Computed values

formula; space group; functional; remark; result
cubic PtAlSn; F-43m; GGA-PBEsol; -; "unit cell volume 233.2 Å³; number of atoms in the cell 12"
SnGeSi2O8; P2/m; MACE-MPA-0+D3(BJ) (machine-learned potential); -; "volume of the unit cell 112.5 Å³; number of formula units Z 1"
orthorhombic TaW2Mo; Immm; DFT-LDA; -; unit cell volume (8 atoms) 125.1 Å³
orthorhombic Zr12Al3Sb; Pmmm; r²SCAN; -; unit cell volume (Z = 1) 344.3 Å³
monoclinic Fe2SBr2; C2/m; r²SCAN; -; "unit cell volume 641.4 Å³; number of formula units Z 6; volume per atom 21.38 Å³"
hexagonal K2HfF6 (potassium hafnium fluoride); P-62m; GGA-PBEsol; -; unit-cell volume (9 atoms) 122.3 Å³
tetragonal CSi7; P-4m2; PET-OMAD-S (machine-learned potential); -; "cell volume V 137.9 Å³; number of atoms in the cell 8; volume per atom 17.24 Å³"
orthorhombic In2AsPS6; Imm2; SevenNet-l3i5 (machine-learned potential); -; "unit cell volume 555.7 Å³; number of atoms in the cell 20; volume per atom 27.79 Å³"
trigonal SnSSe; P-3m1; r2SCAN+rVV10; -; conventional cell volume (Z = 2) 147.8 Å³
Ga2TeSH2; P1; PET-OMat-S+D3(BJ) (machine-learned potential); -; cell volume V (Z = 2) 253.8 Å³
tetragonal NbVRu2; P4/mmm; HSE12s; -; unit cell volume (Z = 1) 57.57 Å³
Mg2La4TlGaN2; I4/mmm; r2SCAN+D3(BJ)-ATM+SOC; -; unit cell volume (20 atoms) 461.5 Å³
tetragonal TiPdZn2; P4/mmm; SevenNet-0 (machine-learned potential); doubtful: it relaxed to a cell whose proportions differ from the given one's by over 8%; "unit cell volume 60.68 Å³; number of atoms in the cell 4"
rhombohedral ordered Na0.5Li0.5BiO3; R3; MACE-MPA-0 (machine-learned potential); -; "cell volume (hexagonal axes, 30 atoms) 391.7 Å³; volume per atom 13.06 Å³"
orthorhombic Sr3Mn2O5; Cmmm; SevenNet-l3i5 (machine-learned potential); -; conventional cell volume (20 atoms) 297.6 Å³
rhombohedral CrTiCN; R3m; GGA-PBE; -; "conventional cell volume (hexagonal axes) 112.0 Å³; number of formula units Z 3"